* CaLa<sub>2</sub>Co<sub>2</sub> (space group Cmmm): r2SCAN states at the Fermi level per eV per atom of its element (Ca 3d) 0.56, states at the Fermi level per eV per atom of its element (La 5d) 0.55, states at the Fermi level per eV per atom of its element (La 4f) 0.049, states at the Fermi level per eV per atom of its element (Co 3d) 0.32
* LaYNi<sub>4</sub>Sn<sub>2</sub> (space group P-6m2): r2SCAN states at Fermi level with spin-orbit coupling 0.69 per eV per atom
* Mg<sub>4</sub>RhIrSn<sub>2</sub> (space group P-6m2): r2SCAN states at the Fermi level per eV per atom of its element (Rh 4d) 0.41, states at the Fermi level per eV per atom of its element (Ir 5d) 0.39, states at the Fermi level per eV per atom of its element (Sn 5s) 0.037, states at the Fermi level per eV per atom of its element (Sn 5p) 0.51
* SrPdBi (space group Pnma): r2SCAN+rVV10 electrons per atom (filled shells, Pd 4d) 9.5, band centre from the Fermi level (filled shells, Pd 4d) -2.65 eV, electrons per atom (filled shells, Bi 6s) 1.8, band centre from the Fermi level (filled shells, Bi 6s) -10.98 eV, electrons per atom (filled shells, Bi 6p) 4.0, band centre from the Fermi level (filled shells, Bi 6p) -2.48 eV
* Cu<sub>3</sub>InTe<sub>2</sub>I<sub>2</sub> (space group P-4m2): r2SCAN theoretical band gap 0.74 eV
* NiAlTeO<sub>6</sub> (space group P4<sub>2</sub>nm): r2SCAN+U volume 9.9 Å³/atom
* ScPdCuAu (space group I-4m2): r2SCAN states at Fermi level with spin-orbit coupling 0.39 per eV per atom
* trilithium niobate (Li<sub>3</sub>NbO<sub>4</sub>) (space group I-43m), Nb<sub>Li</sub>: DD-RSH-CAM transition level above valence band (+4/+3) 4.04 eV, transition level below conduction band (+4/+3) 3.33 eV, transition level above valence band (+3/+2) 4.23 eV, transition level below conduction band (+3/+2) 3.14 eV, transition level above valence band (+2/+1) 4.97 eV, transition level below conduction band (+2/+1) 2.40 eV